Calculated properties

Hf3Nb2B6 in Cmmm; r²SCAN; plasma frequency: 4.26 eV; rms Fermi velocity: 5.66 ×10⁵ m/s; resistivity times mean free path: 16.4 ×10⁻¹⁶ Ω m²; lowest plasma frequency: 2.87 eV; highest plasma frequency: 6.01 eV; resistivity times mean free path along best axis: 8.41 ×10⁻¹⁶ Ω m²
La2Pt5Cu5 in Pmmm; r²SCAN; plasma frequency: 4.08 eV; rms Fermi velocity: 5.16 ×10⁵ m/s; resistivity times mean free path: 16.2 ×10⁻¹⁶ Ω m²; lowest plasma frequency: 3.42 eV; highest plasma frequency: 5.14 eV; resistivity times mean free path along best axis: 11.1 ×10⁻¹⁶ Ω m²
YV2Ga4 in I4/mmm; r²SCAN; plasma frequency: 2.50 eV; rms Fermi velocity: 2.72 ×10⁵ m/s; resistivity times mean free path: 23.9 ×10⁻¹⁶ Ω m²; lowest plasma frequency: 2.01 eV; highest plasma frequency: 2.72 eV; resistivity times mean free path along best axis: 19.6 ×10⁻¹⁶ Ω m²
Zr3NbRu4 in Pmmm; r²SCAN; plasma frequency: 4.42 eV; rms Fermi velocity: 4.96 ×10⁵ m/s; resistivity times mean free path: 14.3 ×10⁻¹⁶ Ω m²; lowest plasma frequency: 3.48 eV; highest plasma frequency: 4.89 eV; resistivity times mean free path along best axis: 11.6 ×10⁻¹⁶ Ω m²
Ba9Pb3N2 in P-3m1; r²SCAN; plasma frequency: 0.89 eV; rms Fermi velocity: 2.37 ×10⁵ m/s; resistivity times mean free path: 187 ×10⁻¹⁶ Ω m²; lowest plasma frequency: 0.87 eV; highest plasma frequency: 0.93 eV; resistivity times mean free path along best axis: 187 ×10⁻¹⁶ Ω m²
YIrPtGe2 in P4/nmm; r²SCAN; plasma frequency: 4.21 eV; rms Fermi velocity: 5.83 ×10⁵ m/s; resistivity times mean free path: 16.8 ×10⁻¹⁶ Ω m²; lowest plasma frequency: 2.64 eV; highest plasma frequency: 4.80 eV; resistivity times mean free path along best axis: 13.1 ×10⁻¹⁶ Ω m²
LiNpRh2 in P4/mmm; r²SCAN; plasma frequency: 3.66 eV; rms Fermi velocity: 3.64 ×10⁵ m/s; resistivity times mean free path: 15.9 ×10⁻¹⁶ Ω m²; lowest plasma frequency: 3.15 eV; highest plasma frequency: 3.89 eV; resistivity times mean free path along best axis: 13.8 ×10⁻¹⁶ Ω m²
CaAgAuGa2 in Imm2; r²SCAN; plasma frequency: 5.84 eV; rms Fermi velocity: 7.44 ×10⁵ m/s; resistivity times mean free path: 12.1 ×10⁻¹⁶ Ω m²; lowest plasma frequency: 5.47 eV; highest plasma frequency: 6.03 eV; resistivity times mean free path along best axis: 11.4 ×10⁻¹⁶ Ω m²
Ti2Pd9Te in P4/mmm; r²SCAN; plasma frequency: 3.07 eV; rms Fermi velocity: 3.21 ×10⁵ m/s; resistivity times mean free path: 19.9 ×10⁻¹⁶ Ω m²; lowest plasma frequency: 2.02 eV; highest plasma frequency: 3.47 eV; resistivity times mean free path along best axis: 15.8 ×10⁻¹⁶ Ω m²
SrScBi3 in Pbcm; r²SCAN+rVV10; plasma frequency: 4.22 eV; rms Fermi velocity: 7.51 ×10⁵ m/s; resistivity times mean free path: 29.7 ×10⁻¹⁶ Ω m²; lowest plasma frequency: 0.43 eV; highest plasma frequency: 5.18 eV; resistivity times mean free path along best axis: 20.1 ×10⁻¹⁶ Ω m²
Zr2PtZn16 in R3m; r²SCAN; plasma frequency: 3.65 eV; rms Fermi velocity: 5.19 ×10⁵ m/s; resistivity times mean free path: 20.3 ×10⁻¹⁶ Ω m²; lowest plasma frequency: 3.51 eV; highest plasma frequency: 3.71 eV; resistivity times mean free path along best axis: 19.1 ×10⁻¹⁶ Ω m²
HfNiPt6 in P4/mmm; r²SCAN; plasma frequency: 4.18 eV; rms Fermi velocity: 3.26 ×10⁵ m/s; resistivity times mean free path: 10.6 ×10⁻¹⁶ Ω m²; lowest plasma frequency: 3.80 eV; highest plasma frequency: 4.86 eV; resistivity times mean free path along best axis: 7.98 ×10⁻¹⁶ Ω m²